Simulation summary

r²SCAN gives Nb3Ir5 (Amm2) a cell volume V (16 atoms) of 245.8 Å³.
revTPSS gives tetragonal AlBi2In (P-4m2, tetragonal) a cell volume V (8 atoms) of 283.3 Å³.
GGA-PBEsol gives trigonal N6Nb3Ta2V (P3, trigonal) a cell volume V of 130.5 Å³, a number of atoms in the cell of 12 and a volume per atom of 10.87 Å³.
r²SCAN gives β-Ca a cell volume V (2 atoms) of 86.91 Å³ and a volume per atom of 43.46 Å³.
r²SCAN predicts that tetragonal Bi2In4NiPa2 (I4/mmm, tetragonal) has a cell volume V of 455.9 Å³ and a number of formula units Z of 2.
r²SCAN predicts that monoclinic GeLaRuSi (P21/m, monoclinic) has a cell volume V (8 atoms) of 157.7 Å³.
DFT-LDA predicts that monoclinic In4SSe2Te (Pm, monoclinic) has a cell volume V of 234.2 Å³ and a number of formula units Z of 1.
PET-OMat-S (machine-learned potential) predicts that η-AuSn4 (Ccce, orthorhombic) has a cell volume V (Z = 4) of 528.8 Å³.
MACE-MPA-0 (machine-learned potential) gives monoclinic AlBiLa2O6 (C2/m, monoclinic) a cell volume V (20 atoms) of 280.0 Å³.
r²SCAN gives monoclinic Cu2S3SeSnZn (Cm, monoclinic) a cell volume V (16 atoms) of 329.3 Å³.
SevenNet-l3i5 (machine-learned potential) gives orthorhombic HfSi6Ti4Zr5 (Amm2, orthorhombic) a cell volume V of 561.6 Å³, a number of formula units Z of 2 and a volume per atom of 17.55 Å³.
r²SCAN gives tetragonal Ga2Rh2Sr (I4/mmm, tetragonal) a cell volume V (10 atoms) of 192.4 Å³ and a volume per atom of 19.24 Å³.
GGA-PBEsol predicts that zinc-blende AlN has a cell volume V of 83.90 Å³ and a number of formula units Z of 4.
GGA-PBEsol predicts that orthorhombic Cd4HgSe2Te3 (Imm2, orthorhombic) has a cell volume V (20 atoms) of 636.5 Å³.
r²SCAN predicts that monoclinic Ag2Ge3Ti3 (P21/m, monoclinic) has a cell volume V of 1314 Å³ and a number of formula units Z of 10.
r²SCAN gives monoclinic As6CuPd (C2/m, monoclinic) a cell volume V of 644.5 Å³ and a number of atoms in the cell of 32.
r2SCAN+U predicts that tetragonal FeMoO4 (P-421m, tetragonal) has a cell volume V of 130.6 Å³ and a number of atoms in the cell of 12.
vdW-DF-cx predicts that trigonal PbS2 (P-3m1, trigonal) has a cell volume V (Z = 1) of 66.90 Å³ and a volume per atom of 22.30 Å³.
SevenNet-l3i5+D3(BJ) (machine-learned potential) gives orthorhombic GeO4Zn2 (Imma, orthorhombic) a cell volume V (Z = 4) of 301.4 Å³ and a volume per atom of 10.76 Å³.
GGA-PBEsol predicts that monoclinic NiTi (P21/m, monoclinic) has a cell volume V of 52.98 Å³, a number of atoms in the cell of 4 and a volume per atom of 13.25 Å³.
r²SCAN gives MnFe2Au (Fm-3m) a cell volume V of 228.3 Å³ and a number of formula units Z of 4.
SOGGA predicts that tetragonal AgZn2Zr (P4/mmm, tetragonal) has a cell volume V (4 atoms) of 65.19 Å³ and a volume per atom of 16.30 Å³.
rVV10 predicts that trigonal HfMo3S6Te2 (P3m1, trigonal) has a cell volume V (12 atoms) of 255.1 Å³.
r2SCAN+SOC predicts that orthorhombic HfSiW (Pnma, orthorhombic) has a cell volume V (12 atoms) of 197.1 Å³.
SevenNet-0 (machine-learned potential) gives rhombohedral CCrMoN (R3m, rhombohedral) a cell volume V (hexagonal axes) of 117.5 Å³ and a number of atoms in the cell of 12.
SCAN predicts that tetragonal NbRuZn2 (P4/mmm, tetragonal) has a cell volume V (Z = 1) of 58.57 Å³ and a volume per atom of 14.64 Å³.
GGA-PBE predicts that orthorhombic Al7Li4Y3 (Immm, orthorhombic) has a cell volume V of 544.0 Å³ and a number of atoms in the cell of 28.
r²SCAN gives Ta5Mo4Fe (P4/mmm) a cell volume V (Z = 1) of 162.4 Å³.
HSE predicts that Sc3RhZn2 (P4/mmm) has a cell volume V (6 atoms) of 108.5 Å³.
PET-OMat-S (machine-learned potential) predicts that orthorhombic MgS4V2 (Pnnm, orthorhombic) has a cell volume V (14 atoms) of 233.0 Å³.
r²SCAN predicts that orthorhombic CuEuS2SeY (Cmcm, orthorhombic) has a cell volume V of 542.6 Å³, a number of atoms in the cell of 24 and a volume per atom of 22.61 Å³.
PET-MAD-S 1.6 (machine-learned potential) predicts that trigonal CNTiW (P3m1, trigonal) has a cell volume V of 82.33 Å³ and a number of formula units Z of 2.